Task: estimate the PBEsol+DMFT result for RuCo2Ni (Cm).
Answer: Sommerfeld coefficient γ 34.812 mJ/(mol K²)

Q: What does PBEsol+DMFT give for ZrPdPtTl (F4̄3m)?
A: The Sommerfeld coefficient γ is 5.716 mJ/(mol K²).

Q: What does r²SCAN give for Pd₂Ag (I4/mmm)?
A: The formation energy relative to the convex hull is 12 meV atom⁻¹, the cohesive energy (E_coh) is 3.73 eV/atom, the electronic density of states at the Fermi level N(E_F) is 0.74 per eV per atom, the γ_band is 5.25 mJ/(mol K²) and the density ρ is 11.35 g/cm^3.

Q: What does r²SCAN give for MgMnSb (Pnma)?
A: The formation energy relative to the convex hull is 62 meV atom⁻¹, the cohesive energy (E_coh) is 2.78 eV/atom, the electronic density of states at the Fermi level N(E_F) is 0.46 per eV per atom, the γ_band is 3.27 mJ/(mol K²), the density ρ is 5.29 g/cm^3 and the formation energy with SOC is -0.283 eV/atom.

Task: estimate the r2SCAN+rVV10 result for a-Zr₀.₃₁Ti₀.₂₈Al₀.₂₆Hf₀.₁₅Ox (remark: a learned potential made the glass).
Answer: vibrational entropy S_vib at room temperature 2.06 k_B per atom and zero-point vibrational energy 75.3 meV atom⁻¹

Q: What does r²SCAN give for Sr₃Cu₂Zn₂As₄ (P3̄m1)?
A: The vibrational entropy S_vib at T = 50 K is 46 J/(mol K), the vibrational entropy S_vib at T = 100 K is 152 J/(mol K), the vibrational entropy S_vib at T = 200 K is 311 J/(mol K), the vibrational entropy S_vib at T = 298 K is 415 J/(mol K), the vibrational entropy S_vib at T = 600 K is 603 J/(mol K) and the vibrational entropy S_vib at T = 1000 K is 741 J/(mol K).

Q: What does PBEsol+DMFT give for Ta2NiAl3 (P63/mmc)?
A: The Sommerfeld coefficient γ is 4.422 mJ/(mol K²).

Task: estimate the r²SCAN result for Ta₆Zn₇ (R3̄m).
Answer: vibrational entropy S_vib at T = 50 K 35 J/(mol K), vibrational entropy S_vib at T = 100 K 140 J/(mol K), vibrational entropy S_vib at T = 200 K 318 J/(mol K), vibrational entropy S_vib at T = 298 K 437 J/(mol K), vibrational entropy S_vib at T = 600 K 658 J/(mol K) and vibrational entropy S_vib at T = 1000 K 822 J/(mol K)

Task: estimate the r²SCAN result for LaTcNiSi₂ (I4̄m2).
Answer: formation energy relative to the convex hull 0.0 meV atom⁻¹, cohesive energy (E_coh) 5.57 eV/atom, electronic density of states at the Fermi level N(E_F) 0.69 per eV per atom, γ_band 8.15 mJ/(mol K²) and density ρ 6.73 g/cm^3

Q: What does r2SCAN, harmonic give for Ag₂SiP₂ (I4̄2d) (element: Ag)?
A: The r2SCAN ratio of the top to the bottom of the first phonon gap (1 if gapless) is 1.25, the phonon zero-point energy computed with the r2SCAN functional is 40.8 meV atom⁻¹, the S_vib(298 K, r2SCAN) is 165.5 J/(mol K), the Ag phonon band center from r2SCAN is 78 cm⁻¹, the ⟨F⟩_Ag (r²SCAN) is 53 N/m and the r2SCAN rms vibrational amplitude of Ag per Cartesian direction at 0 K is 0.0506 angstrom.

Q: What does r²SCAN give for ordered PtSe₀.₅S₀.₅ (Fmmm)?
A: The orientation-averaged linear thermal expansion coefficient α_L(300 K) is 3.983 ×10⁻⁶ K⁻¹, the mode-averaged Grüneisen parameter at room temperature is 0.777, the heat capacity at constant pressure (300 K) is 45.28 J/(mol K) and the third-law entropy at 298.15 K is 63.10 J/(mol K).

Task: estimate the r2SCAN+rVV10 result for Sr2La4P3O2 (I4/mmm).
Answer: formation energy relative to the convex hull 77 meV atom⁻¹, cohesive energy (E_coh) 5.42 eV/atom, electronic density of states at the Fermi level N(E_F) 0.19 per eV per atom, γ_band 5.1 mJ/(mol K²) and density ρ 5.18 g/cm^3